First-principles data

Q: What does HSE06 hybrid DFT give for tetragonal cupric ferrite (#141)?
A: The conventional cell volume (28 atoms) is 296.0 Å³ and the volume per atom is 10.57 Å³.

Q: What does DFT (PBE) give for cadmium(II) sulfide (#186)?
A: The conventional cell volume is 207.1 Å³ and the number of atoms in the cell is 8.

Task: estimate the r2SCAN meta-GGA result for TaNb2O6 (P21/c).
Answer: conventional cell volume 421.2 Å³, number of atoms in the cell 36 and volume per atom 11.70 Å³

Q: What does HISS give for Zn3PbSe3Te (#25)?
A: The conventional cell volume is 221.9 Å³, the number of formula units Z is 1 and the volume per atom is 27.74 Å³.

Q: What does AM05 give for thallous chloride (#221)?
A: The conventional cell volume (Z = 1) is 55.84 Å³.

Q: What does r2SCAN meta-GGA give for Au4TiLa2O2 (#64)?
A: The conventional cell volume (72 atoms) is 1451 Å³.

Task: estimate the HSE06 hybrid DFT result for In3AlAs4 (R3m).
Answer: conventional cell volume (hexagonal axes) 648.5 Å³, number of atoms in the cell 24 and volume per atom 27.02 Å³

Q: What does PET-MAD-S 1.6 (machine-learned potential) give for Pt5Ir (#12)?
A: The conventional cell volume (12 atoms) is 182.0 Å³.